We ran r2SCAN on Y2Pt in Pnma and found that its theoretical E$_{gap}$ is 0.00 eV.
We ran HSE06 on a pair made of a F substitutional on O and a Nb substitutional on Zr (F$_\text{O}$–Nb$_\text{Zr}$) in monoclinic O$_2$Zr and found that its E$_b$ (energy cost of separating the pair) for Fermi level at the host's own trapped hole's level is -0.30 eV, its E$_b$ (energy cost of separating the pair) for E$_F$ = E$_v$ + E$_g$/2 is -0.30 eV, its E$_b$ (energy cost of separating the pair) for n-type limit, E$_F$ = E$_c$ is 0.23 eV and its E$_b$ (energy cost of separating the pair) for neutral pair from neutral constituents is 1.00 eV.